DFT results

Calculations on ordered AlP0.5As0.5 in #164 with PBEsol yield a cell volume per atom of 17 Å3/atom.